Simulation summary

Q: What does r²SCAN give for GdNi2P2 (I4/mmm)?
A: The rigidity modulus is 91.5 GPa, the modulus of elasticity is 228 GPa, the negative ratio of transverse to axial strain is 0.25, the calculated density is 7.91 g/cm3, the bulk modulus −V(∂P/∂V) is 152 GPa and the A^U is 0.30.

Q: What does r²SCAN give for Co2FeHf2 (Immm, No. 71)?
A: The magnetic moment is 0.0 μB per atom.

Q: What does r²SCAN give for Ga2RhZr (Cmcm, No. 63)?
A: The intensity reflection coefficient at 450 nm is 48 %, the intensity reflection coefficient at 550 nm is 46 %, the intensity reflection coefficient at 633 nm is 52 % and the intensity reflection coefficient at 650 nm is 53 %.

Q: What does r2SCAN+U give for MnAsO4 (Pnma)?
A: The ΔEf is -1.7 eV per atom.

Task: estimate the r2SCAN+rVV10 result for CdTl2SnPo4 (I-42m).
Answer: mh (∥ ab) 0.27 m0 and c-axis hole effective mass 1.2 m0

Q: What does r2SCAN+rVV10 give for Bi3SeY4 (Cmmm, No. 65)?
A: The mean energy of the filled selenium 4p states measured from the Fermi level is -4.81 eV.

Task: estimate the r²SCAN result for the gallium-nitrogen pair (Ga_Sn–N_O) in romarchite (stannous oxide).
Answer: binding energy for Ga_Sn^1- + N_O^1- -> (Ga_Sn–N_O)^2- (positive if bound) -0.31 eV

Q: What does r2SCAN+rVV10 give for a (110)-oriented Al3Pt surface (Pnma, No. 62) (7.6 Å film)?
A: The N(E) within ~0.2 eV of EF is 0.356 states/eV per atom.

Q: What does r²SCAN give for Al5InPAs5 (R3)?
A: The ΔEf is -0.6 eV per atom.

Task: estimate the GGA-PBEsol result for As2CaCo2 (P-3m1, No. 164).
Answer: lowest optical-branch frequency at the BZ center (negative for an imaginary mode) 102.1 1/cm

Task: estimate the CCSD(T) embedded in RPA+ result for diffusion of oxygen-site fluorine via oxygen vacancies in monoclinic zirconium dioxide (q = +1) (remark: this method missed its lab check).
Answer: hopping barrier within the (1 0 0) plane 2.61 eV

Q: What does r2SCAN with HSE06 band edges give for Mg on Cu's site in SrCu2GeSe4 (Ama2) (in the growth that favours it most)?
A: The formation energy for EF in the middle of the band gap is 0.90 eV.

Task: estimate the LAK result for InLa (Imma, No. 74).
Answer: theoretical electronic band gap 0.0 eV

Task: estimate the r²SCAN result for GeHfOs (P-62m, No. 189).
Answer: mean net atomic charge of Hf from Bader analysis 1.72 e, mean net atomic charge of Os from Bader analysis -1.09 e and mean net atomic charge of Ge from Bader analysis -0.64 e

Q: What does r2SCAN+rVV10 give for BaMgBi2 (I4/mmm)?
A: The mean atomic volume is 34 Å^3/atom.

Q: What does r²SCAN give for gallium niobate (Pnc2, No. 30) (at 600 K)?
A: The phonon thermal conductivity is 3.0 W/(m·K), the κL (isotopically pure) is 3.0 W/(m·K), the κL at 100 nm grain size is 2.6 W/(m·K), the thermal diffusivity of the lattice is 0.84 mm²/s, the CV/V is 3.57 MJ/(m³ K) and the anharmonic phonon line width in % of frequency (heat-capacity-weighted average) is 6.8.

Q: What does r²SCAN give for LaNi2 (P6/mmm, No. 191)?
A: The unsigned quadrupole coupling constant (QCC) of Ni is 4.70 MHz and the highest nuclear quadrupole resonance frequency of nickel is 2.35 MHz.

Task: estimate the HSE06 + SOC result for hole-type charge carriers in LiO4Rb2V (Cmc21, No. 36) (remark: The holes are so heavy that they may hop rather than move in bands, which the calculation assumes).
Answer: Seebeck coefficient S at T = 300 K and doping concentration 1e+18 cm⁻³ 736 μV K⁻¹, Seebeck coefficient S at T = 300 K and doping concentration 1e+19 cm⁻³ 538 μV K⁻¹, Seebeck coefficient S at T = 300 K and doping concentration 1e+20 cm⁻³ 342 μV K⁻¹ and Seebeck coefficient S at T = 300 K and doping concentration 1e+21 cm⁻³ 156 μV K⁻¹

Task: estimate the r2SCAN+rVV10 result for tetragonal Hg2GeSe4(001) on top of orthorhombic BaTiO3(100).
Answer: work of interfacial separation 0.617 J m-2, minimum interfacial distance 2.26 Å and interface dipole Δ -0.390 eV

Q: What does r2SCAN+rVV10 give for a (0001)-oriented Ga2Mn2S5 surface (P-3m1, No. 164) (outermost layer S, subsurface Ga)?
A: The cleavage energy is 16.9 meV/Å^2 and the directionally averaged tensile surface stress is 0.1 N/m.

Q: What does r2SCAN with HSE06 band edges give for antimony replacing germanium (Sb_Ge) in Ag2GeMgS4 (I-4, No. 82)?
A: The number of unpaired electrons in the +1 charge state is 0.00, the number of unpaired electrons in the 0 charge state is 1 and the number of unpaired electrons in the -1 charge state is 0.00.

Q: What does r2SCAN+U give for manganese(II) sulfate (C2/c, No. 15)?
A: The separation of the two highest valence bands in the VBM spin channel is 0.00 eV.

Task: estimate the rev-vdW-DF2 result for chlorine replacing selenium (Cl_Se) in Hf2S4Se2Ta (P-1, No. 2) (1 in 8) (remark: doubtful: it includes the strain energy of another functional's geometry).
Answer: substitution energy E_sub -1.0 eV

Task: estimate the Boltzmann equation in r2SCAN result for phenacite (beryllium silicate) (temperature: 300, grain: 1000).
Answer: κl,avg (300 K, phonon BTE, r2SCAN) 60.47 W/(m·K), minimum principal component of κph(300 K) from the BTE at the r²SCAN level 50.23 W/(m·K), anisotropy factor κ_lat(max)/κ_lat(min) at T = 300 K from the BTE with the r2SCAN meta-GGA 1.61, mean ratio of phonon line width to phonon frequency at 300 K (DFT-BTE, r2SCAN) 0.31 %, proportion of κL due to wave-like phonon tunnelling at 300 K (Boltzmann equation, r2SCAN) 1.42 % and κl,avg at T = 300 K and grain size d = 1000 nm from r²SCAN Boltzmann transport calculations 47.56 W/(m·K)